DFT results

SmMgAu (#189) was studied in r²SCAN (remark: 4f moments left out), where its net magnetic moment equals 0.00 μB per formula unit.

LiInI4 (#5) was studied in GGA-PBE, where its magnetic moment equals 0.00 μB/formula unit.

Eu2O2S (#164) was studied in PBEsol+SOC, where its total magnetization per formula unit equals 11.92 Bohr magnetons.

Within r²SCAN, Fe2RhCu (#123) is found to have a net moment per formula unit of 6.95 μB.

Within PBE0, KMg(CO3)(HCO3)·H2O (#1) is found to have a magnetic moment of 0.00 μB per formula unit.

Within r²SCAN, GaAl2N3 (#36) is found to have a total magnetic moment of 0.00 μB/formula unit.

Within r²SCAN, CaLa3Al6Th4Si6O10 (#160) is found to have a net moment of 0.00 μB/formula unit.

Within GGA-PBE, ThB4 (#127) is found to have a magnetic moment per formula unit of 0.00 μB.

Na2PbCd3O6 (#151) was studied in HSE, where its net moment per formula unit equals 0.00 μB.

Within GGA-PBEsol, MgZn2-type ThMn2 is found to have a magnetic moment of 2.80 μB per formula unit.

Within r²SCAN+D3(BJ), Ru2Ag3AuO10 (#25) is found to have a net magnetic moment of 0.27 μB/formula unit.

Within r²SCAN, LaSc3InN5 (#99) is found to have a total spin moment per formula unit of 0.00 μB.

Mn3CrFe3Co4Si5 (#160) was studied in r²SCAN (remark: doubtful; another spin order may be lower), where its net magnetic moment equals 11.04 μB/formula unit.

Bi2MnO4 (#14) was studied in r²SCAN, where its total magnetic moment per formula unit equals 0.00 μB.

MnCoAl2 (#123) was studied in r²SCAN (remark: doubtful), where its total spin moment per formula unit equals 1.76 μB.

Within GGA-PBE, FeRhSi (#62) (remark: other calculations of this phase find no net moment) is found to have a total magnetization per formula unit of 2.38 Bohr magnetons.

Within r²SCAN+rVV10, CaLaNiO4 (#107) (remark: the magnetic order is undecided) is found to have a magnetic moment per formula unit of 1.00 μB.

NiPtAgCuTi4 (#25) was studied in SOGGA, where its total magnetic moment equals 0.33 μB per formula unit.

Within r²SCAN, Sc15Ta16O60(AsO4) (#5) is found to have a total magnetic moment per formula unit of 0.00 μB.

RbAgPS3 (P21/c) was studied in r²SCAN, where its net magnetic moment equals 0.00 μB per formula unit.

Ba3Y4O9 (#146) was studied in HSE, where its net moment equals 0.00 μB/formula unit.

Ti4Mn2Si5 (#72) was studied in r²SCAN, where its net moment equals 0.00 μB/formula unit.

Within r²SCAN, Y5Rh4Ge10 (P4/mbm) is found to have a M_tot of 0.00 μB per formula unit.

Within r²SCAN, La5MgSn3 (#193) is found to have a magnetic moment per formula unit of 2.83 μB.

Ac2RuO6H (#14) was studied in r²SCAN, where its net magnetic moment equals 0.00 μB/formula unit.

Within GGA-PBE, CrMnP (#129) (remark: another spin order may be lower) is found to have a total magnetic moment per formula unit of 2.20 μB.

ZrTe (#166) was studied in r²SCAN (remark: the magnetic order is undecided), where its total spin moment equals 0.21 μB/formula unit.

HgZnSeS (I212121) was studied in r²SCAN, where its total spin moment equals 0.00 μB/formula unit.

LiAgB2 (#160) was studied in GGA-PBEsol, where its net magnetic moment equals 0.00 μB/formula unit.

CuPdO2 (#53) was studied in r²SCAN+U, where its total magnetic moment per formula unit equals 0.00 μB.

Within r²SCAN, Zr5Sn4 (P63/mcm) is found to have a total magnetic moment of 0.00 μB per formula unit.

Mn2CH2 (P-3m1) was studied in r²SCAN, where its total spin moment equals 4.82 μB per formula unit.